copper osmium bromide CuOsBr6 in C2/m | r2SCAN+U+rVV10 | average Bader volume of Cu 12.7 Å^3 | average Bader volume of Os 15.5 Å^3 | average Bader volume of Br 31.2 Å^3
PtAu4Zn5 in P4/mmm | r²SCAN | average Bader volume of Pt 18.9 Å^3 | average Bader volume of Au 19.8 Å^3 | average Bader volume of Zn 11.1 Å^3
cesium silver actinium bromide CsAgAcBr5 in C2/c | r2SCAN+rVV10 | average Bader volume of Cs 40.1 Å^3 | average Bader volume of Ag 25.3 Å^3 | average Bader volume of Ac 25.7 Å^3 | average Bader volume of Br 43.6 Å^3
Y-Zn-Ga compound Y2ZnGa2 in P4/mbm | r²SCAN | average Bader volume of Y 17.2 Å^3 | average Bader volume of Zn 23.6 Å^3 | average Bader volume of Ga 24.8 Å^3
BaHAsO4·H2O in Pbca | r²SCAN | average Bader volume of Ba 24.7 Å^3 | average Bader volume of H 1.6 Å^3 | average Bader volume of As 8.0 Å^3 | average Bader volume of O 17.4 Å^3
Pd6Zn2Si in P-62m | r²SCAN | average Bader volume of Pd 16.2 Å^3 | average Bader volume of Zn 11.4 Å^3 | average Bader volume of Si 8.9 Å^3
AgNiCo3O8 in C2/m | r2SCAN+U | average Bader volume of Ag 18.3 Å^3 | average Bader volume of Ni 7.5 Å^3 | average Bader volume of Co 6.8 Å^3 | average Bader volume of O 12.5 Å^3
sodium europium bromide Na3EuBr6 in R3 | r2SCAN+rVV10 | average Bader volume of Na 9.6 Å^3 | average Bader volume of Eu 18.2 Å^3 | average Bader volume of Br 42.5 Å^3
La3AlSn3 in C2/m | r²SCAN | average Bader volume of La 26.1 Å^3 | average Bader volume of Al 19.2 Å^3 | average Bader volume of Sn 36.6 Å^3
Pt-Cu-In compound Pt8Cu2In in C2/m | r²SCAN | average Bader volume of Pt 16.5 Å^3 | average Bader volume of Cu 10.3 Å^3 | average Bader volume of In 12.5 Å^3
Am5Ta2O12 in C2/m | r²SCAN | average Bader volume of Am 18.7 Å^3 | average Bader volume of Ta 9.1 Å^3 | average Bader volume of O 14.2 Å^3
strontium magnesium gold germanide Sr2MgAu3Ge4 in P-4m2 | r²SCAN | average Bader volume of Sr 19.0 Å^3 | average Bader volume of Mg 6.7 Å^3 | average Bader volume of Au 27.0 Å^3 | average Bader volume of Ge 22.9 Å^3